Q: What does r2SCAN+rVV10 give for TeO2 (010) (P2_1/c)?
A: The surface ionization energy is 6.21 eV.

Q: What does PBEsol with the coupling to phonons give for CuBe (P213)?
A: The Sommerfeld coefficient γ is 2.37 mJ/(mol K²).

Q: What does CHGNet 0.3.0 (machine-learned potential) give for LiSrP (P-6m2) (-1.2% biaxial strain in the (11-20) plane)?
A: The lowest optical phonon at the zone centre (negative if imaginary) is 117.9 cm⁻¹.

Task: estimate the DFT (r2SCAN) result for MnCo3Ge2 (P-3m1).
Answer: shear modulus 66 GPa

Q: What does r2SCAN+U give for Li2AgUCl8 (P-1)?
A: The other spins edge below the valence band top is 0.00 eV and the other spins edge above the conduction band bottom is 0.51 eV.

Q: What does DFT (r2SCAN) give for LaYPdZn (F-43m)?
A: The density of states within about 0.2 eV of the Fermi level is 0.613 states/eV per atom, the mean Fermi velocity is 4.368 10⁵ m/s, the Drude plasma energy (mean over directions) is 4.090 eV and the resistivity times mean free path, ρλ (mean over directions) is 15.63 10⁻¹⁶ Ω m².

Q: What does DFT (r2SCAN) give for NH4CsCl2 (I4_1/amd)?
A: The nearest neighbours (N–H) is 1.02 Å, the nearest neighbours (H–Cl) is 2.56 Å and the nearest neighbours (Cs–Cl) is 3.38 Å.

Task: estimate the GFN1-xTB (tight binding) result for In2GaAlP4 (R3m) (+1.6% biaxial strain in the (0001) plane, other dimensions held).
Answer: energy relative to the unstrained cell 5.822 meV/atom and mean in-plane stress, positive in tension 2.371 GPa

Q: What does DFT (r2SCAN) give for FePdAs (P21/m)?
A: The states at the Fermi level per eV per atom of its element (Fe 3d) is 0.56, the states at the Fermi level per eV per atom of its element (Pd 4d) is 0.34, the states at the Fermi level per eV per atom of its element (As 4s) is 0.046 and the states at the Fermi level per eV per atom of its element (As 4p) is 0.31.

Q: What does DFT (r2SCAN) give for Ca2Ni12P7 (P-6)?
A: The bulk modulus is 168 GPa.

Task: estimate the r2SCAN + SOC result for conduction-band electrons in Ag2SnSe3 (Imm2) (remark: The undoped crystal's own electrons and holes change the coefficient by 10 μV/K or more up to 10¹⁹ per cm³ at 300 K, up to 10²⁰ at 600 K and up to 10²⁰ at 900 K, and the second set's often at heavier doping and lower temperature too. Those values hang on the overlap, and on giving electrons and holes the same relaxation time. r2SCAN can close a real gap).
Answer: highest power factor over relaxation time (300 K) 6.0 ×10¹⁰ W/(m K² s), highest power factor over relaxation time (600 K) 18 ×10¹⁰ W/(m K² s) and highest power factor over relaxation time (900 K) 27 ×10¹⁰ W/(m K² s)

Task: estimate the TM result for Pt2AgGa2 (P-3m1).
Answer: formation energy -0.35 eV/atom